Computed values

At the PET-MAD-S 1.6 (machine-learned potential) level, AsBeLi (space group P6<sub>3</sub>mc) shows a volume of the conventional unit cell of 80.27 Å³, a number of atoms in the cell of 6 and a volume per atom of 13.38 Å³.
According to r2SCAN+rVV10, NaO<sub>6</sub>RuW (space group P2<sub>1</sub>/m) has a volume of the conventional unit cell (36 atoms) of 422.6 Å³ and a volume per atom of 11.74 Å³.
According to DFT-PBE, cesium aluminate (CsAlO<sub>2</sub>) (space group Fd-3m) has a volume of the conventional unit cell (Z = 8) of 553.8 Å³.
At the DFT-r2SCAN level, As<sub>4</sub>Bi<sub>6</sub>O<sub>20</sub>Zn (space group P1) shows a volume of the conventional unit cell of 442.7 Å³, a number of formula units Z of 1 and a volume per atom of 14.28 Å³.
At the DFT-r2SCAN level, CsHSe (space group P2<sub>1</sub>/m) shows a volume of the conventional unit cell (6 atoms) of 205.8 Å³ and a volume per atom of 34.30 Å³.
According to DFT-PBEsol, trinickel phosphide (Ni<sub>3</sub>P) (space group P6<sub>3</sub>22) has a volume of the conventional unit cell of 95.20 Å³ and a number of formula units Z of 2.
At the PBEsol+D3(BJ) level, AlHSiSr (space group P3m1) shows a volume of the conventional unit cell (4 atoms) of 70.29 Å³.
At the DFT-r2SCAN level, CdHgMg5S7 (space group R3m) shows a volume of the conventional unit cell (hexagonal axes) of 988.3 Å³ and a number of formula units Z of 3.
According to DFT-r2SCAN, CoNi5 (space group C2/m) has a volume of the conventional unit cell of 126.5 Å³ and a number of atoms in the cell of 12.
At the DFT-r2SCAN level, Ag<sub>3</sub>GeInO<sub>5</sub> (space group Cm) shows a volume of the conventional unit cell of 1609 Å³ and a number of atoms in the cell of 120.
According to MACE-MPA-0 (machine-learned potential), TiCo2NiSi2 (space group P21/m) has a volume of the conventional unit cell (12 atoms) of 144.3 Å³.
According to r2SCAN+rVV10, Cr<sub>2</sub>S<sub>5</sub>Sn<sub>2</sub> (space group Pc) has a volume of the conventional unit cell of 1457 Å³, a number of formula units Z of 8 and a volume per atom of 20.23 Å³.